Computed values

| compound | theory | remark | result |
|---|---|---|---|
| MoP (0001) deposited on hexagonal La (0001) | r2SCAN+rVV10 | - | interface separation energy 3.46 J m⁻²; shortest distance across the interface 2.73 Å; contact potential difference 2.35 eV |
| dwornikite (NiSO₄·H₂O) | optB86b-vdW | in its own antiferromagnetic order | total magnetic moment per atom 0.0 μB per atom |